Calculated properties

## P-WCu₂S₄, at T = 600 K
r²SCAN+rVV10 results
median speed (heat carriers along the best direction): 2.1 km/s
median lifetime (heat carriers along the best direction): 9.4 ps

## Nb₂Ba₂O₇ (space group Cmc2₁, #36), at T = 300 K
r²SCAN results
median speed (heat carriers along the worst direction): 3.0 km/s
median lifetime (heat carriers along the worst direction): 59 ps

## GdSI (space group Pmmn, #59), at T = 300 K
r²SCAN+rVV10 results
median speed (heat carriers along the best direction): 1.2 km/s
median lifetime (heat carriers along the best direction): 8.0 ps

## MnTiS₃O₁₂ (space group R3c, #161), at T = 300 K
r²SCAN+U results
median speed (heat carriers): 3.6 km/s